Simulation summary

We ran hybrid DFT (HSE06) on a complex of Hf-site Y and antisite Si on the Hf sublattice in zircon-type hafnium silicate (remark: shallow levels aren't counted) and found that its lower limit of the stable charge-state range is -3 e. When Sn on Ga's site next to a vacancy of Ga in β-Ga2O3 (C2/m) is calculated with hybrid DFT (HSE06) (remark: Sn_Ga–v_Ga can rearrange into a lower defect; shallow levels aren't counted), the lower limit of the stable charge-state range is -2 e. When Al on Hf's site next to Y on Hf's site in HfZrO4 (Pc) (an ordered alloy) is calculated with hybrid DFT (HSE06) (remark: shallow levels aren't counted), the lower limit of the stable charge-state range is -2 e. When a complex of a S vacancy defect and S-site F in 2H-molybdenum disulphide is calculated with hybrid DFT (HSE06) (remark: shallow levels aren't counted), the lower limit of the stable charge-state range is -1 e. We ran hybrid DFT (HSE06) on a complex of an O vacancy defect and an O vacancy defect in argutite (germania) (remark: shallow levels aren't counted) and found that its lower limit of the stable charge-state range is 0 e. When a complex of an O vacancy defect and an O vacancy defect in IGZO (InGaZnO$_{4}$) (P2/m, #10) (an ordered alloy) is calculated with hybrid DFT (HSE06) (remark: shallow levels aren't counted), the lower limit of the stable charge-state range is 0 e. When a complex of the H interstitial and a N vacancy defect in gallium nitride (GaN) is calculated with hybrid DFT (HSE06) (remark: shallow levels aren't counted), the lower limit of the stable charge-state range is 0 e. When a complex of Al-site Y and Al-site Ge in aluminum nitride (AlN) is calculated with hybrid DFT (HSE06) (remark: the host may rearrange around Ge_Al–Y_Al(-2); some electrons of Ge_Al–Y_Al(-2) may be the host's own; a lower state of Ge_Al–Y_Al(-2) may be missing; shallow levels aren't counted), the lower limit of the stable charge-state range is -2 e. We ran hybrid DFT (HSE06) on a complex of O-site C and Zr-site Al in monoclinic zirconium dioxide (P2$_{1}$/c, #14) (remark: shallow levels aren't counted) and found that its lower limit of the stable charge-state range is -3 e. We ran hybrid DFT (HSE06) on N on O's site next to N on O's site in wurtzite ZnO (P63mc) (remark: shallow levels aren't counted) and found that its lower limit of the stable charge-state range is -2 e. We ran hybrid DFT (HSE06) on a complex of an In vacancy defect and In-site Zn in indium phosphide (InP) (remark: Zn_In–v_In can rearrange into a lower defect; shallow levels aren't counted) and found that its lower limit of the stable charge-state range is -3 e.